First-principles data

formula & space group & method & theoretical blueshift of the absorption onset from the bandgap [eV] & E$_{onset}$ (direct absorption, α = 10/μm) [eV] & direct absorption coefficient at 589 nm [per μm] & theoretical maximum power conversion efficiency of a 0.5 μm thick solar cell from direct absorption [%] \\
\hline
Mg$_4$KSb$_3$ & P4/mmm, no. 123 & r2SCAN+rVV10 shifted to the HSE06 gap & 0.65 & 2.66 & 0.86 & 12.9 \\